IrWO4 (space group I4_1md, No. 109) by TPSS (remark: doubtful: it includes the strain energy of another functional's geometry) => energy of mixing from IrO2 and WO2 in the P42/mnm structure 17.41 meV/atom